Calculated properties

Hf5GeN8 (R-3m) by PBEsol+SOC (remark: doubtful: it includes the strain energy of another functional's geometry) → ΔE$_{mix}$ vs. Fd$\bar{3}$m Ge$_3$N$_4$ and Fd$\bar{3}$m Hf$_3$N$_4$ 97.41 meV per atom